[r2SCAN+rVV10] amorphous Zn60Sn32Al8 oxide (remark: a learned potential made the glass): vibrational entropy at 300 K = 2.56 k_B per atom, zero-point vibrational energy = 64.6 meV per atom
[r2SCAN+rVV10] melt-quenched amorphous Si–Ca–O–N (34.4 at.% Si, 6.1 at.% Ca, 28.6 at.% O and 30.9 at.% N) (remark: a learned potential made the glass): vibrational entropy at 300 K = 1.53 k_B per atom, zero-point vibrational energy = 103 meV per atom
[DFT-r2SCAN] La2PtAu3Ga4 (P-4m2): distance to the convex hull = 27 meV per atom, atomisation energy per atom = 4.34 eV atom⁻¹, electronic density of states at the Fermi level N(E_F) = 0.49 per eV per atom, γ_bare = 11.5 mJ/(mol K²), density = 10.87 g/cc, formation enthalpy with spin-orbit coupling = -0.837 eV atom⁻¹
[DFT-r2SCAN] YAl3N4 (Cm): S_vib(50 K) = 4.0 J/(mol K), S_vib(100 K) = 19.2 J/(mol K), S_vib(200 K) = 63.2 J/(mol K), S_vib(298 K) = 109.6 J/(mol K), S_vib(600 K) = 220.8 J/(mol K), S_vib(1000 K) = 316.0 J/(mol K)
[r2SCAN+rVV10] Y5SnS5 (C2/m): distance to the convex hull = 81 meV per atom, atomisation energy per atom = 5.75 eV atom⁻¹, electronic density of states at the Fermi level N(E_F) = 0.19 per eV per atom, γ_bare = 5.0 mJ/(mol K²), density = 4.42 g/cc, formation enthalpy with spin-orbit coupling = -2.061 eV atom⁻¹
[DFT-r2SCAN] a-NiZrP (atomic ratio Ni:Zr:P = 82:7:11) (remark: a learned potential made the glass): vibrational entropy at 300 K = 3.61 k_B per atom, zero-point vibrational energy = 37.6 meV per atom
[DFT-r2SCAN] YPdAl3 (Pnma): distance to the convex hull = 43 meV per atom, atomisation energy per atom = 4.51 eV atom⁻¹, electronic density of states at the Fermi level N(E_F) = 0.36 per eV per atom, γ_bare = 4.25 mJ/(mol K²), density = 4.89 g/cc
[DFT-r2SCAN] Nb2AlB6 (P6/mmm): distance to the convex hull = 43 meV per atom, atomisation energy per atom = 6.47 eV atom⁻¹, electronic density of states at the Fermi level N(E_F) = 0.28 per eV per atom, γ_bare = 5.85 mJ/(mol K²), density = 5.68 g/cc
[DFT-r2SCAN] Ba2P2O7 (Pnma): C_V,m at 50 K = 48 J/(mol K), C_V,m at 100 K = 100 J/(mol K), C_V,m at 200 K = 155 J/(mol K), C_V,m at 298 K = 189 J/(mol K), C_V,m at 600 K = 240 J/(mol K), C_V,m at 1000 K = 260 J/(mol K)
[DFT-r2SCAN] lanthanum monogermanide (LaGe) (Cmcm): C_V,m at 50 K = 22.4 J/(mol K), C_V,m at 100 K = 39.4 J/(mol K), C_V,m at 200 K = 46.8 J/(mol K), C_V,m at 298 K = 48.4 J/(mol K), C_V,m at 600 K = 49.6 J/(mol K), C_V,m at 1000 K = 49.8 J/(mol K)
[r2SCAN+rVV10] Sr4CaY3Te8 (R-3m): distance to the convex hull = 33 meV per atom, atomisation energy per atom = 4.51 eV atom⁻¹, electronic density of states at the Fermi level N(E_F) = 0.40 per eV per atom, γ_bare = 15.0 mJ/(mol K²), density = 5.33 g/cc, formation enthalpy with spin-orbit coupling = -1.811 eV atom⁻¹
[PBEsol+DMFT] NiAgBr6 (C2/m), with the lattice vectors of PdAgBr6: Sommerfeld coefficient = 24.032 mJ/(mol K²)
[DFT-r2SCAN] NiZn alloyed with Pt at 2 of 10 Ni positions and Sb at 4 of 10 Zn positions (remark: it fails the test of stability): relative volume of formation = -13.0 %, ΔH_f = -0.150 eV/atom, ΔE vs. competing phases = 0.18 eV/atom
[PBEsol+DMFT] NbAg3Au (Cm): Sommerfeld coefficient = 18.305 mJ/(mol K²)
[DFT-r2SCAN] Sc2Al (P63/mmc): gravimetric heat capacity (T = 300 K) = 0.617 J/g·K, molar electronic heat capacity C_e = 2.1 J/(mol K)
[r2SCAN+rVV10] melt-quenched amorphous GeAsSe (atomic ratio Ge:As:Se = 5:11:84) (remark: a learned potential made the glass): vibrational entropy at 300 K = 5.22 k_B per atom, zero-point vibrational energy = 25.3 meV per atom